* monoclinic K2PdF4 (potassium tetrafluoropalladate(II)) (C2/m, monoclinic): GW (G₀W₀@r2SCAN) calculated direct band gap 6.40 eV, Z_VBM 0.79, QP renormalization factor Z_CBM 0.79, calculated SOC-corrected band gap 6.21 eV, calculated spin-orbit-corrected direct band-gap energy 6.28 eV
* CuPO3F (P-1): HSE06+D3 calculated direct band gap 3.93 eV, D_calc 3.47 g/cm^3, decomposition energy (negative if stable) 0 meV per atom